Simulation summary

[DFT-PBE] MgCo6P4 in P-6m2, hexagonal: net moment = 0.00 μB/formula unit
[DFT-PBEsol] HfMnAu4 in C2/m, monoclinic: total spin moment per formula unit = 4.18 μB
[DFT (r2SCAN)] LuTiTaB6 in P-6m2, hexagonal: total magnetic moment per formula unit = 0.00 μB
[DFT (r2SCAN)] YFe2Ge3 in Cmmm, orthorhombic (remark: the magnetic order is undecided): net magnetic moment = 0.00 μB/formula unit
[r2SCAN+rVV10] HgWO4 in P2/c, monoclinic: net moment per formula unit = 0.00 μB
[r2SCAN+SOC] Co3Ge in I4/mmm, tetragonal (remark: another spin order may be lower): total magnetic moment per formula unit = 4.06 μB
[DFT (r2SCAN)] Y2Si5 in P1, triclinic: magnetic moment per formula unit = 0.00 μB
[DFT-PBEsol] Co7Cu3 in Amm2, orthorhombic (remark: another spin order may be lower): magnetic moment = 10.96 μB/formula unit